Simulation summary

compound, space group, functional, remark, result
Cd3S2Se, P3m1, PET-MAD-S 1.6+D3(BJ) (machine-learned potential), -, cell volume V 312.4 Å³; number of formula units Z 2
BaHfSe3, P-1, DFT-HSE06, -, cell volume V 292.8 Å³; number of atoms in the cell 10
WMoGe, R3m, PET-OMat-S (machine-learned potential), -, "volume of the conventional unit cell (hexagonal axes, 9 atoms) 144.0 Å³"
iron orthoniobate (FeNbO4), Cmmm, DFT-PBEsol, not the ground state, volume of the unit cell 132.2 Å³; number of atoms in the cell 12; volume per atom 11.01 Å³